DFT results

crystal & symmetry & method & result \\
\hline
K2Ag2PaSe4 & C2/m & r²SCAN+rVV10 & conventional cell volume (Z = 2) 480.8 Å³; volume per atom 26.71 Å³ \\
PuF₃ & P6₃/mmc, No. 194 & PET-OMat-S (machine-learned potential) & conventional cell volume 108.0 Å³; number of atoms in the cell 8 \\
NbP & I41md & DFT-LDA & conventional cell volume 124.1 Å³; number of formula units Z 4 \\
NbNi₂Al₃ & P4/mmm, No. 123 & DFT (PBEsol) & conventional cell volume (Z = 1) 79.34 Å³; volume per atom 13.22 Å³ \\